Calculated properties

tetragonal Sc2RhGa8 (P4/mmm, no. 123); r2SCAN; shear modulus G 46.9 GPa; modulus of elasticity in tension 121 GPa; negative ratio of transverse to axial strain 0.29; density ρ 6.74 g/cc; bulk modulus 94.7 GPa; universal anisotropy 0.23
PtInF7 (P21/c); r2SCAN; mean Bader charge on platinum atoms 2.10 e; mean Bader charge on indium atoms 2.29 e; mean Bader charge on fluorine atoms -0.63 e
AtCl3 (Cmc21); HSE06; calculated direct band gap 2.32 eV; calculated Eg^SOC 2.43 eV; calculated minimum vertical band gap in the presence of SOC 2.50 eV
monoclinic Ga2TeS2 (Cc, no. 9); r2SCAN+rVV10; energy above the convex hull 58 meV atom⁻¹; atomisation energy per atom 3.58 eV per atom; density ρ 4.43 g/cc; ΔHf (incl. SOC) -0.628 eV per atom
tetragonal Ca4Pd (I41/amd, no. 141); r2SCAN; density of states at the Fermi energy 0.62 per eV per atom
monoclinic KPdSn (C2/m, no. 12); r2SCAN; NN Pd–Sn separation 2.66 Å; NN K–Pd separation 3.31 Å
monoclinic ordered Cd0.5Zn0.5Se (Cm, no. 8), Zn-site Li, Wyckoff position 2a (0.75, 0, 0.24); DD-RSH-CAM (remark: further charges may be stable); (-1/+1) level relative to the valence band maximum 0.25 eV; (-1/+1) level's depth below the conduction band minimum 2.15 eV
orthorhombic MgFeB4 (Cmmm, no. 65); r2SCAN; shear modulus G 169 GPa; modulus of elasticity in tension 398 GPa; negative ratio of transverse to axial strain 0.18; density ρ 4.03 g/cc; bulk modulus 204 GPa; universal anisotropy 0.22
FeTiTaO6 (P42nm); r2SCAN+U; electron eff. mass (ab plane) 8.8 mₑ; me* along c 3.8 mₑ
AsP5 (Cm), N on P's site, site 2a at 0.6 0 0.7, in the growth that favours it most; r2SCAN+rVV10 with HSE06 band edges; E_form (EF at midgap) 1.91 eV
Y4Co3Ga16 (P4/mmm); r2SCAN; proportion of the positive part of the thermal expansion coefficient α at 300 K cancelled by phonons with Grüneisen parameter γ < 0, from the r2SCAN functional 0.00 %; αV/3 at 300 K (r2SCAN, full QHA) 13.7 ×10⁻⁶ K⁻¹
tetragonal PtAg2Au9 (P4/mmm, no. 123); r2SCAN; ratio of absorption cross-section to particle volume for a small sphere suspended in water at wavelengths of 400 to 700 nm 28 μm²/μm³; ratio of absorption cross-section to particle volume for a small sphere suspended in water at wavelengths of 700 to 1350 nm 2.7 μm²/μm³
monoclinic Cu2GaSeS2 (Cc, no. 9); r2SCAN; NN Cu–S separation 2.24 Å; NN Ga–S separation 2.28 Å; NN Cu–Se separation 2.37 Å
orthorhombic Cd2HgS2Te (Imm2, no. 44); LDA; ΔHf -0.48 eV per atom
Y2Ru3Al (P63/mmc); r2SCAN; real relative permittivity (n² − k²) at 633 nm -2.8; Im(ε) at 633 nm 21
tetragonal Au2In (I4/mmm, no. 139); r2SCAN; K0 100 GPa
orthorhombic La4Pd3Zn (Pmm2, no. 25); r2SCAN; 3d-projected electron count per Zn site in the occupied bands 9.9; occupied Zn 3d band center relative to the Fermi level -7.31 eV
orthorhombic ordered AlP0.75As0.25 (Pmm2, no. 25); AK13; mean high-frequency relative permittivity 6.640; n_avg (long-wavelength limit, mean over directions) 2.577
Li2CeP2 (P-3m1); r2SCAN; VB1–VB2 splitting 0.00 eV
monoclinic ordered ZnSnAs1.5P0.5 (C2, no. 5), temperature: 600 K; r2SCAN+rVV10; Λ_median of heat-carrying phonons 150 nm; median heat-carrier speed 2.5 km/s; τ_median of heat-conducting phonons 59 ps
trigonal Ga3Sc4BN8 (P3m1, no. 156); r2SCAN; electron effective mass 0.27 mₑ
InNbO4 (P2/c), In vacancy; HSE06 (remark: further charges may be stable); (+1/+2) level relative to the valence band maximum 1.46 eV; (+1/+2) level's depth below the conduction band minimum 3.41 eV; (-3/+1) level relative to the valence band maximum 1.69 eV; (-3/+1) level's depth below the conduction band minimum 3.19 eV
RbCaF3 (Pm-3m); LAK; c33 132 GPa; c44 20.5 GPa; c66 20.5 GPa
Ba2YNbO6 (Fm-3m), (111) surface, ending in half a plane of Y over BaO3, from the bulk band edges; r2SCAN; E_vac − E_VBM 3.16 eV